Computed values

Cs2ZnPo2 [Ibam]
functional: r²SCAN+rVV10
effective electron mass in the c direction: 0.16 mₑ
electron effective mass along [010]: 0.22 mₑ
m_e* along a: 0.22 mₑ

Ba4MnGa2S6F4 [Cmce]
functional: DFT-r2SCAN
bulk elastic modulus: 53 GPa

Gd2O2Se [P63/mmc]
functional: DFT-r2SCAN
largest spin magnetic moment in an atom-centered sphere: 6.86 μ_B
energy difference E_non-AM − E_AM between the most stable non-altermagnetic and altermagnetic orders: -3.8 meV per magnetic atom

Zr3CoNi [C2/m]
functional: DFT-r2SCAN
ρλ product along the least favorable axis: 20.7 ×10⁻¹⁶ Ω m²

C₁₆H₁₀O₆ [P2₁/c]
functional: r²SCAN+rVV10
electron effective mass along [010]: 2.3 mₑ
effective electron mass at 14° to the c direction: 7.4 mₑ
m_n* at 14° to the bc-plane normal: 17 mₑ

ordered BaSe₀.₈S₀.₂ [Immm]
functional: r²SCAN+rVV10
ΔE_hull: 4 meV per atom
cohesive energy per atom: 4.90 eV atom⁻¹
calculated density: 4.86 g cm⁻³

TiMnRh₄Zn₂ [P4/mmm]
functional: DFT-r2SCAN
modulus of rigidity: 83.6 GPa
Young's modulus of elasticity: 220 GPa
Poisson coefficient: 0.31
calculated density: 9.79 g cm⁻³
bulk modulus (K): 198 GPa
universal anisotropy index (5G_V/G_R + K_V/K_R − 6): 0.61

Zr₂IrAl₃ [R3̄m]
functional: DFT-r2SCAN
heat of formation: -0.8 eV atom⁻¹

LuPd3 [Pm-3m]
functional: DFT-r2SCAN
bulk elastic modulus: 149 GPa

CuMoC₂O₄NH₅ [P1̄]
functional: DFT-r2SCAN
m_e*: 20.00 mₑ

Pd₆B [C2/c]
functional: DFT-r2SCAN
bulk elastic modulus: 173 GPa

Zn2GaAsO6 [C2/c], electrons
functional: HSE06+SOC
S (300 K, doping 1e+18 cm⁻³): -332 μV/K
S (300 K, doping 1e+19 cm⁻³): -150 μV/K
S (300 K, doping 1e+20 cm⁻³): -41 μV/K

Sc₂MgGeC [P4/mmm]
functional: DFT-r2SCAN
⟨V_Bader⟩(Sc): 11.3 Å3
⟨V_Bader⟩(Mg): 5.8 Å3
⟨V_Bader⟩(Ge): 36.9 Å3
⟨V_Bader⟩(C): 19.4 Å3

Ba₃Dy₂O₅Cl₂ [I4/mmm]
functional: DFT-r2SCAN
electric field gradient (EFG) V_zz at chlorine nuclei: 1.01 ×10²¹ V/m²
EFG asymmetry (Cl): 0.00
unsigned quadrupole coupling constant (QCC) of Cl: 2.00 MHz
frequency of the uppermost Cl NQR line: 1.00 MHz

K₄MnBr₆ [R3̄c]
functional: r²SCAN+U+rVV10
K phonon band center: 106 cm⁻¹
Mn phonon band center: 139 cm⁻¹
Br phonon band center: 89 cm⁻¹

Bi₂O₂Se (bismuth oxyselenide) [I4/mmm], substitutional Cd impurity at the Bi site, on 1 of 10 sublattice sites
functional: DFT-r2SCAN
substitution energy E_sub: 0.7 eV

SbH₃C₂O₄F₆ [Cc]
functional: r²SCAN+rVV10
m_n* at 3° to the bc-plane normal: 8.9 mₑ

Ca₂GeSiN₄ [I4̄]
functional: DFT (LDA)
remark: doubtful: it includes the strain energy of another functional's geometry
heat of formation: -1.2 eV atom⁻¹

Fe₂TiSi [P4/mmm]
functional: DFT-r2SCAN
real part of the dielectric function at 633 nm: 23
absorptive part ε_2 of the complex permittivity for 633 nm light: 24

CsTl₂LaF₆ [R3]
functional: DFT-r2SCAN
heat of formation: -3.1 eV atom⁻¹

monoclinic gallium oxide, substitutional N impurity at the O site
functional: DFT-HSE06
(0/1-) charge transition level above the VBM: 2.48 eV
(0/1-) charge transition level below the CBM: 1.71 eV
experiment: Ga2O3 (β, C2/m): defect level above the valence band = 0.165 eV (film, for N, acceptor)

BaCuF₅ [C2/m]
functional: DFT-r2SCAN
density-of-states mass of conduction electrons: 8.8 mₑ
conduction-band effective DOS at room temperature: 6.5e+20 cm⁻³
splitting between the lowest CB and the next like-spin CB: 0.91 eV
hole mass: 14 mₑ
m_h* (DOS): 17 mₑ
effective density of states in the valence band at room temperature: 1.7e+21 cm⁻³

KTbMo₂O₈ [Pbcn]
functional: DFT-r2SCAN
C44: 17.7 GPa
C55: 27.2 GPa
C66: 12.1 GPa

C₁₄H₁₆MnN₂O₆ [P2₁/c]
functional: r²SCAN+rVV10
C46: -1.1 GPa

Li5YS4 [C2/m]
functional: Slack's formula on r²SCAN+rVV10's elastic constants
lattice thermal conductivity estimated with the Slack equation at room temperature: 8.56 W/(m K)

AuAg₄In [P3m1], (112̄0) slab, 7.4 Å thin film
functional: HSEsol
calculated energy gap: 0.0 eV

Mg₃V₂O₅ [R3̄m]
functional: r²SCAN+U
net magnetic moment μ: 0.0 μB/atom

V8Ge5C4 [P-6m2], (0001) surface
functional: DFT-r2SCAN
surface energy per unit area: 1.2 J/m^2

SrNi₃(CO₃)₄ [R32]
functional: DFT-HSE06
optical dielectric constant: 3.08
refractive index n: 1.76
birefringence magnitude: 0.202
optical reflectivity at photon energies below E_g: 0.075
electronic polarizability α_e: 20.1 Å³ per formula unit

La2Ni5B4 [C2/m]
functional: DFT-r2SCAN
C46: -12.5 GPa

ordered SrMg₀.₅Zn₁.₅ [Imm2]
functional: DFT-r2SCAN
imaginary part of the interband dielectric function at 0.5 eV: 80
imaginary part of the interband dielectric function at 0.75 eV: 42
imaginary part of the interband dielectric function at 1 eV: 25
imaginary part of the interband dielectric function at 1.25 eV: 16
imaginary part of the interband dielectric function at 1.5 eV: 9.1
imaginary part of the interband dielectric function at 2 eV: 7.1

NiAg₂CuAl₄ [P3m1]
functional: DFT-HSE06
DOS within ~0.2 eV of E_F: 0.157 states/eV per atom